DFT results

ScInO3 [R-3] | r²SCAN | scandium electric field gradient (Vzz) 1.97 ×10²¹ V/m² | ηQ(Sc) 0.00 | magnitude of e²qQ/h at the Sc site 10.5 MHz | highest Sc NQR frequency 2.25 MHz | indium electric field gradient (Vzz) 4.16 ×10²¹ V/m² | ηQ(In) 0.00
C19H17BrO2 [P2_1] | r2SCAN+rVV10 shifted to the HSE06 gap | refractive index extrapolated to infinite wavelength 1.79 | ε∞ 3.20 | refractive index n (λ = 589 nm) 1.85 | zero-frequency electronic birefringence Δn(0) 0.071 | birefringence (λ = 589 nm) 0.102 | Abbe number (νd) 18
Fm-3m BaTe(100) on P42/mmc PtS(101) | r2SCAN+rVV10 with HSE06 band edges | VBM of BaTe relative to PtS -0.331 eV | CBM of BaTe relative to PtS 0.146 eV
Mg14CdZnO16 [Pmmm], holes | r2SCAN + spin-orbit coupling | Seebeck coefficient (1e+18 cm⁻³ doping, 900 K) 622 uV/K | Seebeck coefficient (1e+19 cm⁻³ doping, 900 K) 424 uV/K | Seebeck coefficient (1e+20 cm⁻³ doping, 900 K) 226 uV/K | Seebeck coefficient (1e+21 cm⁻³ doping, 900 K) 45 uV/K
OsGe2 [C2/m] | HSE06 | heat of formation -0.2 eV atom⁻¹
Sr3CrN4 [Pmn2_1] | r²SCAN | electron effective mass m* 1.80 m₀
Al2Se3 [Cc] | r²SCAN | largest linear electro-optic coefficient 1.78 pm/V | largest product of the cubed refractive index and the Pockels coefficient 22.3 pm/V | largest n³r divided by the dielectric constant along the field 2.20 pm/V
La2Zn3In3 [Pmmm] | r²SCAN | CIE 1976 lightness 88 | a* (CIELAB colour) -2 | colour coordinate b* 5 | chroma C* 6